r²SCAN+rVV10 predicts that Cs3TaCl7 [P4/mbm] has a cell volume (Z = 2) of 716.3 Å³. rev-vdW-DF2 gives V5Pd [#65] a cell volume V of 161.2 Å³ and a number of formula units Z of 2. SevenNet-0+D3(BJ) (machine-learned potential) gives In2GeSiO7 [#8] a unit cell volume (22 atoms) of 279.4 Å³. r²SCAN+rVV10 gives AgTaNbS4 [#156] a cell volume V (7 atoms) of 131.0 Å³.